{"formula": "Li3Cr2UTe6", "sg": "C2/m, no. 12", "xc": "r2SCAN+rVV10", "states at the Fermi level [per eV per atom]": 0.085}
{"formula": "Hf4Ag3Au", "sg": "P4mm, no. 99", "xc": "r²SCAN", "states at the Fermi level [per eV per atom]": 0.50}
{"formula": "Y4SbSe3", "sg": "I4/mmm, no. 139", "xc": "r2SCAN+rVV10", "states at the Fermi level [per eV per atom]": 0.46}
{"formula": "Fe4Rh", "sg": "R-3m", "xc": "r²SCAN", "states at the Fermi level [per eV per atom]": 0.38}
{"formula": "FePd8In2", "sg": "Immm, no. 71", "xc": "r²SCAN", "states at the Fermi level [per eV per atom]": 0.57}
{"formula": "gamma′-Cu3Al", "xc": "r²SCAN", "states at the Fermi level [per eV per atom]": 0.32}
{"formula": "VMn2Pd9", "sg": "P4/mmm, no. 123", "xc": "r²SCAN", "states at the Fermi level [per eV per atom]": 0.73}
{"formula": "Ta6VFe5", "sg": "Cmmm", "xc": "r²SCAN", "states at the Fermi level [per eV per atom]": 0.76}
{"formula": "ordered Hf0.5Zr1.5Ag", "sg": "P4mm, no. 99", "xc": "r²SCAN", "states at the Fermi level [per eV per atom]": 0.47}
{"formula": "AgZn2", "sg": "C2/m, no. 12", "xc": "r²SCAN", "states at the Fermi level [per eV per atom]": 0.23}
{"formula": "Sc5IrAl4", "sg": "P4/mmm, no. 123", "xc": "r²SCAN", "states at the Fermi level [per eV per atom]": 0.39}
{"formula": "La4Au5Zn3", "sg": "Pm", "xc": "r²SCAN", "states at the Fermi level [per eV per atom]": 0.63}